{"compound": "SmN", "space_group": "Fm-3m", "system": "electrons", "method": "r2SCAN + spin-orbit coupling", "remark": "The undoped crystal's own electrons and holes change the coefficient by 10 μV/K or more up to 10¹⁸ per cm³ at 300 K, up to 10¹⁹ at 600 K and up to 10²⁰ at 900 K, and the second set's often at heavier doping and lower temperature too. Those values hang on the gap, and on giving electrons and holes the same relaxation time. r2SCAN usually makes a gap too narrow. In the DFT code and without spin-orbit coupling, HSE06 gives these bands a gap of 0.65 eV", "Seebeck coefficient at 900 K (doping 1e+18 per cm³) [μV/K]": -61, "Seebeck coefficient at 900 K (doping 1e+19 per cm³) [μV/K]": -85, "Seebeck coefficient at 900 K (doping 1e+20 per cm³) [μV/K]": -143}
{"compound": "BaYCuTeSe2", "space_group": "Cmcm, no. 63", "system": "n-type carriers", "method": "HSE06 + spin-orbit coupling", "Seebeck coefficient at 900 K (doping 1e+18 per cm³) [μV/K]": -575, "Seebeck coefficient at 900 K (doping 1e+19 per cm³) [μV/K]": -378, "Seebeck coefficient at 900 K (doping 1e+20 per cm³) [μV/K]": -189, "Seebeck coefficient at 900 K (doping 1e+21 per cm³) [μV/K]": -58}
{"compound": "MgCdSe2", "space_group": "P-4m2", "system": "electrons", "method": "HSE06 + spin-orbit coupling", "Seebeck coefficient at 900 K (doping 1e+18 per cm³) [μV/K]": -413, "Seebeck coefficient at 900 K (doping 1e+19 per cm³) [μV/K]": -223, "Seebeck coefficient at 900 K (doping 1e+20 per cm³) [μV/K]": -78}
{"compound": "Cd3ZnTe4", "space_group": "I-42m", "system": "electrons", "method": "HSE06 + spin-orbit coupling", "Seebeck coefficient at 900 K (doping 1e+18 per cm³) [μV/K]": -355, "Seebeck coefficient at 900 K (doping 1e+19 per cm³) [μV/K]": -174}
{"compound": "chalcopyrite-type LiPN2", "system": "n-type carriers", "method": "HSE06 + spin-orbit coupling", "Seebeck coefficient at 900 K (doping 1e+18 per cm³) [μV/K]": -529, "Seebeck coefficient at 900 K (doping 1e+19 per cm³) [μV/K]": -332, "Seebeck coefficient at 900 K (doping 1e+20 per cm³) [μV/K]": -151}
{"compound": "Ba2InTaO6", "space_group": "Fm-3m", "system": "electrons", "method": "HSE06 + spin-orbit coupling", "Seebeck coefficient at 900 K (doping 1e+18 per cm³) [μV/K]": -873, "Seebeck coefficient at 900 K (doping 1e+19 per cm³) [μV/K]": -675, "Seebeck coefficient at 900 K (doping 1e+20 per cm³) [μV/K]": -477, "Seebeck coefficient at 900 K (doping 1e+21 per cm³) [μV/K]": -279}
{"compound": "KCN", "space_group": "Pmmn", "system": "holes", "method": "r2SCAN + spin-orbit coupling", "Seebeck coefficient at 900 K (doping 1e+18 per cm³) [μV/K]": 831, "Seebeck coefficient at 900 K (doping 1e+19 per cm³) [μV/K]": 633, "Seebeck coefficient at 900 K (doping 1e+20 per cm³) [μV/K]": 435, "Seebeck coefficient at 900 K (doping 1e+21 per cm³) [μV/K]": 243}
{"compound": "BaSrAuP", "space_group": "F-43m, no. 216", "system": "n-type carriers", "method": "HSE06 + spin-orbit coupling", "Seebeck coefficient at 900 K (doping 1e+18 per cm³) [μV/K]": -470, "Seebeck coefficient at 900 K (doping 1e+19 per cm³) [μV/K]": -427, "Seebeck coefficient at 900 K (doping 1e+20 per cm³) [μV/K]": -238, "Seebeck coefficient at 900 K (doping 1e+21 per cm³) [μV/K]": -90}
{"compound": "MgCd3O4", "space_group": "Cmmm, no. 65", "system": "hole carriers", "method": "HSE06 + spin-orbit coupling", "Seebeck coefficient at 900 K (doping 1e+18 per cm³) [μV/K]": 812, "Seebeck coefficient at 900 K (doping 1e+19 per cm³) [μV/K]": 617, "Seebeck coefficient at 900 K (doping 1e+20 per cm³) [μV/K]": 419, "Seebeck coefficient at 900 K (doping 1e+21 per cm³) [μV/K]": 224}
{"compound": "BiTa3O9", "space_group": "P2_1/m, no. 11", "system": "hole carriers", "method": "HSE06 + spin-orbit coupling", "Seebeck coefficient at 900 K (doping 1e+18 per cm³) [μV/K]": 756, "Seebeck coefficient at 900 K (doping 1e+19 per cm³) [μV/K]": 558, "Seebeck coefficient at 900 K (doping 1e+20 per cm³) [μV/K]": 360, "Seebeck coefficient at 900 K (doping 1e+21 per cm³) [μV/K]": 164}
{"compound": "AgBiF4", "space_group": "P4/mmm", "system": "electrons", "method": "r2SCAN + spin-orbit coupling", "Seebeck coefficient at 900 K (doping 1e+18 per cm³) [μV/K]": -568, "Seebeck coefficient at 900 K (doping 1e+19 per cm³) [μV/K]": -370, "Seebeck coefficient at 900 K (doping 1e+20 per cm³) [μV/K]": -184}
{"compound": "TiP2S6", "space_group": "Fdd2, no. 43", "system": "hole carriers", "method": "r2SCAN + spin-orbit coupling", "Seebeck coefficient at 900 K (doping 1e+18 per cm³) [μV/K]": 753, "Seebeck coefficient at 900 K (doping 1e+19 per cm³) [μV/K]": 556, "Seebeck coefficient at 900 K (doping 1e+20 per cm³) [μV/K]": 357, "Seebeck coefficient at 900 K (doping 1e+21 per cm³) [μV/K]": 156}
{"compound": "La4N2Te2S", "space_group": "C2/m, no. 12", "system": "hole carriers", "method": "HSE06 + spin-orbit coupling", "Seebeck coefficient at 900 K (doping 1e+18 per cm³) [μV/K]": 614, "Seebeck coefficient at 900 K (doping 1e+19 per cm³) [μV/K]": 448, "Seebeck coefficient at 900 K (doping 1e+20 per cm³) [μV/K]": 259, "Seebeck coefficient at 900 K (doping 1e+21 per cm³) [μV/K]": 105}
{"compound": "Ag4Bi2O5", "space_group": "Pnna, no. 52", "system": "n-type carriers", "method": "r2SCAN + spin-orbit coupling", "Seebeck coefficient at 900 K (doping 1e+18 per cm³) [μV/K]": -710, "Seebeck coefficient at 900 K (doping 1e+19 per cm³) [μV/K]": -512, "Seebeck coefficient at 900 K (doping 1e+20 per cm³) [μV/K]": -314, "Seebeck coefficient at 900 K (doping 1e+21 per cm³) [μV/K]": -118}
{"compound": "Ga2Te2Se", "space_group": "Cc, no. 9", "system": "hole carriers", "method": "HSE06 + spin-orbit coupling", "Seebeck coefficient at 900 K (doping 1e+18 per cm³) [μV/K]": 619, "Seebeck coefficient at 900 K (doping 1e+19 per cm³) [μV/K]": 423, "Seebeck coefficient at 900 K (doping 1e+20 per cm³) [μV/K]": 240, "Seebeck coefficient at 900 K (doping 1e+21 per cm³) [μV/K]": 96}
{"compound": "Sr3CaPtO6", "space_group": "R-3c, no. 167", "system": "hole carriers", "method": "HSE06 + spin-orbit coupling", "remark": "The holes are so heavy that they may hop rather than move in bands, which the calculation assumes", "Seebeck coefficient at 900 K (doping 1e+18 per cm³) [μV/K]": 798, "Seebeck coefficient at 900 K (doping 1e+19 per cm³) [μV/K]": 600, "Seebeck coefficient at 900 K (doping 1e+20 per cm³) [μV/K]": 401, "Seebeck coefficient at 900 K (doping 1e+21 per cm³) [μV/K]": 199}